We ran r2SCAN on Sr5NbN5 [Pbcm] and found that its strontium phonon band centre is 134 cm-1, its niobium phonon band centre is 262 cm-1 and its nitrogen phonon band centre is 393 cm-1.
We ran r2SCAN+U on FeAlO(PO4) [P21/c] and found that its iron phonon band centre is 199 cm-1, its aluminum phonon band centre is 485 cm-1, its phosphorus phonon band centre is 653 cm-1 and its oxygen phonon band centre is 521 cm-1.
We ran r2SCAN on Er3CrS6 (erbium chromium sulfide) [Pnnm] and found that its erbium phonon band centre is 107 cm-1, its chromium phonon band centre is 227 cm-1 and its sulfur phonon band centre is 254 cm-1.
We ran r2SCAN on Ag2CdGeS4 [Pmn21] and found that its silver phonon band centre is 68 cm-1, its cadmium phonon band centre is 92 cm-1, its germanium phonon band centre is 206 cm-1 and its sulfur phonon band centre is 252 cm-1.
We ran r2SCAN on the U-Os-Al compound U2OsAl3 [P63/mmc] and found that its uranium phonon band centre is 87 cm-1, its osmium phonon band centre is 109 cm-1 and its aluminum phonon band centre is 283 cm-1.
We ran r2SCAN on ThCN [C2/m] and found that its thorium phonon band centre is 126 cm-1, its carbon phonon band centre is 518 cm-1 and its nitrogen phonon band centre is 448 cm-1.
We ran r2SCAN on Ca6Cu2Sn7 [C2/m] and found that its calcium phonon band centre is 153 cm-1, its copper phonon band centre is 121 cm-1 and its tin phonon band centre is 101 cm-1.
We ran r2SCAN on Cu2CoSnS4 [I-42m] and found that its copper phonon band centre is 120 cm-1, its cobalt phonon band centre is 175 cm-1, its tin phonon band centre is 138 cm-1 and its sulfur phonon band centre is 269 cm-1.